SevenNet-0 (machine-learned potential) gives LaLuCu2O4 in C2/m a cell volume V of 263.2 Å³, a number of formula units Z of 2 and a volume per atom of 16.45 Å³.
RPBE predicts that Nb in Im-3m has a cell volume V of 36.75 Å³ and a number of atoms in the cell of 2.
r²SCAN+rVV10 gives TlHgBr3 in Pnma a cell volume V of 611.4 Å³, a number of formula units Z of 4 and a volume per atom of 30.57 Å³.
GGA-PBEsol gives BaPt3O6 in Cmmm a cell volume V of 256.9 Å³ and a number of formula units Z of 2.
EAM (force field) gives cubic ZrPt3 a cell volume V (4 atoms) of 69.81 Å³ and a volume per atom of 17.45 Å³.
r²SCAN predicts that GaGeInO4 in R3m has a cell volume V (hexagonal axes) of 278.0 Å³ and a number of formula units Z of 3.
PET-OMAD-S (machine-learned potential) predicts that In2SnS in I-42d has a cell volume V (16 atoms) of 488.2 Å³ and a volume per atom of 30.51 Å³.
vdW-DF3-opt1 predicts that GeSi4C in Imm2 has a cell volume V of 205.9 Å³ and a number of atoms in the cell of 12.
r²SCAN predicts that YZr3C3N in P4/mmm has a cell volume V (Z = 1) of 107.8 Å³ and a volume per atom of 13.47 Å³.
r²SCAN gives Sc24Al40O95Te in P1 a cell volume V of 1624 Å³ and a number of atoms in the cell of 160.
r²SCAN gives iron monoaluminide in Pnma (remark: doubtful) a cell volume V of 102.1 Å³ and a number of formula units Z of 4.
PET-OMAD-S (machine-learned potential) gives ZrPt2Cu in I4/mmm a cell volume V (Z = 2) of 122.9 Å³.
WC predicts that Cd4SrO5 in I4/m has a cell volume V (Z = 2) of 271.1 Å³.
MS2 gives Pd2ZrIn in Fm-3m a cell volume V (Z = 4) of 281.0 Å³.
BLYP gives LaIr2SiAs in I4mm a cell volume V of 195.0 Å³ and a number of atoms in the cell of 10.
HSE gives LaSnO in P4/nmm a cell volume V of 139.8 Å³ and a number of formula units Z of 2.
r²SCAN gives SiSn in P63mc a cell volume V (4 atoms) of 108.8 Å³.
WC gives wurtzite CdTe in P63mc a cell volume V of 137.7 Å³ and a number of formula units Z of 2.
HSEsol predicts that antifluorite rubidium sulfide in Fm-3m has a cell volume V (Z = 4) of 450.4 Å³.
PBE+D3 predicts that β′-AuZn has a cell volume V (2 atoms) of 31.72 Å³.
HSEsol+SOC predicts that Bi2VSbO8 in I-4 has a cell volume V of 307.9 Å³ and a number of formula units Z of 2.
r²SCAN predicts that La2Pd10PtGa3Th4O10 in Cmcm has a cell volume V (120 atoms) of 1891 Å³ and a volume per atom of 15.76 Å³.
HISS predicts that Hf3Fe in Pm-3n (remark: not the ground state) has a cell volume V of 163.0 Å³ and a number of formula units Z of 2.
HSE gives Ba2SH2 in I4/mmm a cell volume V (10 atoms) of 227.4 Å³.
BEEF-vdW predicts that Pd7Pb in Fm-3m has a cell volume V of 537.1 Å³ and a number of atoms in the cell of 32.
r²SCAN gives Mg3Y3PdCu2 in P-62m a cell volume V of 193.5 Å³ and a number of formula units Z of 1.
PBE+U predicts that AgCrGeO4 in P6222 has a cell volume V of 318.2 Å³, a number of formula units Z of 3 and a volume per atom of 15.15 Å³.
r²SCAN0 gives silver aluminum selenide in P-4m2 a cell volume V of 97.73 Å³, a number of formula units Z of 1 and a volume per atom of 24.43 Å³.
PET-OMat-S (machine-learned potential) gives CuAuTe in Cmcm a cell volume V of 282.0 Å³, a number of atoms in the cell of 12 and a volume per atom of 23.50 Å³.
HSE predicts that K2HgSnSe4 in I-42m has a cell volume V of 473.8 Å³, a number of atoms in the cell of 16 and a volume per atom of 29.61 Å³.
rev-vdW-DF2 predicts that Y6AlGaC2 in Fm-3m has a cell volume V of 918.2 Å³ and a number of formula units Z of 4.
MACE-MPA-0+D3(BJ) (machine-learned potential) predicts that Bi2Te2S in R-3m has a cell volume V (hexagonal axes, 15 atoms) of 463.9 Å³.